Simulation summary

| Formula | Space group | Case | Functional | Result |
|---|---|---|---|---|
| Au$_{3}$LaSr | Cmcm | - | DFT-r2SCAN | elastic constant (C11) 70.7 GPa; elastic constant (C12) 31.8 GPa; elastic constant (C13) 52.7 GPa; elastic constant (C22) 114 GPa; elastic constant (C23) 62.9 GPa; elastic constant (C33) 93.4 GPa |
| Zn$_{2}$Pt$_{2}$MgY | P$\bar{3}$m1 | - | DFT-r2SCAN | states at the Fermi level 0.35 per eV per atom |
| R-3m RbErO2(0001) on I-42d CuInSe2(103), fit 2 | - | - | r2SCAN+rVV10 | work of separation 0.383 J/m²; shortest distance across 3.28 Å; interface dipole -3.63 eV |
| InPd$_{5}$ | P4/mmm | - | DFT-PBEsol | resistivity times mean free path, ρλ (along c) 9.842 10⁻¹⁶ Ω m² |
| Sm4Co3Ga16 | P4/mmm | - | DFT-r2SCAN | interband ε2 (3 eV) 24; interband ε2 (5 eV) 8.5 |
| ErRe2 | P63/mmc | - | DFT-r2SCAN | nearest neighbours (Re–Re) 2.62 Å; nearest neighbours (Er–Re) 3.12 Å |
| ZnSbAsO$_{6}$ | P$\bar{3}$1c | - | DFT-r2SCAN | bulk modulus 155 GPa |
| InBi$_{2}$Tl$_{3}$Te$_{6}$ | C2/m | - | r2SCAN+rVV10 | field gradient Vzz (In) 1.04 ×10²¹ V/m²; field gradient's asymmetry (In) 0.39 |
| Sc3IrZn2 | P4/mmm | - | DFT (LDA) | volume 16.6 Å³/atom |
| CaZn2F6 | C2/m | - | DFT-HSE06 | electronic permittivity 2.09; refractive index 1.45; birefringence 0.017; reflectance below the gap 0.033; electronic polarisability 7.76 Å³ per formula unit |
| AlZrSc$_{2}$N | P4/mmm | - | DFT-r2SCAN | reflectance (450 nm) 53 %; reflectance (550 nm) 57 %; reflectance (633 nm) 53 %; reflectance (650 nm) 52 % |
| C$_{16}$H$_{8}$Br$_{2}$F$_{4}$N$_{2}$ | P$\bar{1}$ | - | r2SCAN + SOC | r2SCAN gap with the coupling 3.39 eV |
| Al$_{3}$CuPt$_{4}$Ca$_{2}$ | P$\bar{4}$m2 | - | DFT-r2SCAN | absorption of a small sphere in water (400 to 700 nm) 23 μm²/μm³; absorption of a small sphere in water (700 to 1350 nm) 4.4 μm²/μm³ |
| (110)-oriented Na$_{2}$KP surface | Fm$\bar{3}$m | 5.1 Å slab | LAK | surface electron affinity 2.03 eV |
| GaLaOSe$_{2}$ | Pca2$_{1}$ | free carriers (electrons) | r2SCAN + SOC | Seebeck coefficient at 300 K (doping 1e+18 per cm³) -535 μV/K; Seebeck coefficient at 300 K (doping 1e+19 per cm³) -338 μV/K; Seebeck coefficient at 300 K (doping 1e+20 per cm³) -151 μV/K |
| PuCs$_{2}$O$_{4}$ | I4/mmm | - | r2SCAN+U | largest spin moment within a sphere 1.86 μB |
| Al$_{3}$Pt$_{7}$ | C2/m | - | DFT-r2SCAN | mean Bader basin volume (Pt) 19.0 Å³; mean Bader basin volume (Al) 4.7 Å³ |
| TiRuW2N4 | Pmm2 | - | DFT-PBEsol | density of states within about 0.2 eV of the Fermi level 0.478 states/eV per atom |
| PuFeTl$_{2}$O$_{8}$ | P$\bar{1}$ | - | DFT-r2SCAN | energy above hull 114 meV/atom; cohesive energy 4.37 eV/atom; density 8.57 g/cm³; formation energy with spin-orbit coupling -1.487 eV/atom |
| BaMgAg | I4/mmm | (100) surface, 4.7 Å film | PET-OMAD-S (machine-learned potential) | surface energy 0.47 J/m2 |
| (100)-oriented InAu$_{4}$Pd surface | C2/m | 8.7 Å slab | PET-MAD-S 1.6 (machine-learned potential) | surface energy 1.04 J/m2 |
| HgScC$_{2}$O$_{6}$ | P$\bar{1}$ | - | DFT-r2SCAN | bulk modulus 80 GPa |
| Ag$_{2}$SrBaTe$_{2}$F$_{2}$ | P4mm | - | DFT-r2SCAN | largest shear thickness coupling k2 0.4 %; largest clamped film e31f 0.15 C/m²; largest harvesting figure 0.19 GPa |
| PaNbO5 | P2221 | - | DFT-r2SCAN | calculated least direct gap with spin-orbit coupling 2.79 eV |